* trigonal Mo5Ru (10-12) surface in No. 164: r²SCAN+rVV10 work function φ 4.76 eV
* orthorhombic YCu5Zn7 in No. 44: r2SCAN Drude plasma frequency 4.84 eV, root mean square (RMS) electron velocity on the Fermi surface 5.26 ×10⁵ m/s, electrical resistivity times electron MFP 12.1 ×10⁻¹⁶ Ω m², lowest Drude plasma frequency 4.71 eV, largest intraband plasma frequency 5.03 eV, best-axis ρλ 11.1 ×10⁻¹⁶ Ω m²
* orthorhombic C3H3IO2 in No. 64: r²SCAN+rVV10 effective mass of electrons 1.90 m₀
* Na2BaCuV2O8 in C2/c: r2SCAN b-axis hole mass mh,b 30 m₀, hole eff. mass (11° from [10−1]) 32 m₀, hole effective mass at 22 degrees from the direction perpendicular to the bc plane 36 m₀
* orthorhombic Zr3CoIr2Ga2Al in No. 38: r2SCAN Drude plasma frequency 2.31 eV, root mean square (RMS) electron velocity on the Fermi surface 2.61 ×10⁵ m/s, electrical resistivity times electron MFP 27.5 ×10⁻¹⁶ Ω m², lowest Drude plasma frequency 1.70 eV, largest intraband plasma frequency 3.20 eV, best-axis ρλ 16.0 ×10⁻¹⁶ Ω m²
* tetragonal Cs2ReBr5F in No. 107: r²SCAN+rVV10 ΔEf -1.50 eV per atom
* monoclinic K2ReS4 in No. 11: r²SCAN+rVV10 μ0M 0.062 T, spin polarization at the Fermi level 100 %
* Pb3Hg2Se2Te3 in Immm: r2SCAN a 4.322 Å, unit-cell edge length b 6.465 Å, c-axis length 21.75 Å, density 8.543 g cm⁻³, mean nearest-neighbour distance 2.986 Å
* HfTe in P4/nmm, sheet, 1 layer: r2SCAN DOS within ~0.2 eV of EF 0.724 states/eV per atom
* monoclinic FrK4F5 in No. 12: r2SCAN effective mass of electrons along the crystallographic b axis 0.41 m₀, me* at 8° from [101] 0.52 m₀, me* at 11° from [10−1] 0.54 m₀
* tetragonal Rb2ReI2Br4 in No. 87: r²SCAN+rVV10 Néel temperature 34 K, mean-field estimate of the ordering temperature 50 K, θCW -89 K, magnon bandwidth 12 meV, maximum spin wave speed c_max 9.9 km/s, lowest spin-wave speed c_min 4.5 km/s
* tetragonal Fr2PbBr2Cl2 in No. 139: r²SCAN+rVV10 effective mass of holes in the a–b plane 0.28 m₀
* trigonal La2PbI2 in No. 164, freestanding sheet, 1 monolayer: LDA conduction band minimum below the vacuum level 4.53 eV
* K5SnBi3 in P21/c: r²SCAN+rVV10 n(K 3p) per atom summed over filled states 6.0, band center ε_3p − E_VBM of occupied K states -14.91 eV, n(Sn 5s) per atom summed over filled states 1.4, band center ε_5s − E_VBM of occupied Sn states -7.16 eV, n(Sn 5p) per atom summed over filled states 2.5, n(Bi 6s) per atom summed over filled states 1.8
* tetragonal BaLa2PtTe5 in No. 127: r²SCAN+rVV10 shifted to the HSE06 gap computed absorption onset energy minus bandgap 0.64 eV, direct optical absorption onset E_onset at 10 μm⁻¹ 1.78 eV, absorption coefficient at 589 nm from direct transitions 13 per μm, theoretical maximum power conversion efficiency of a 0.5 μm thick solar cell from direct absorption 13.4 %
* monoclinic BaPd2Sn2 in No. 12, +2.4% uniaxial deformation along [100]: PBEsol frequency of the lowest Γ-point optical mode (negative values denote imaginary frequencies) 56.67 cm-1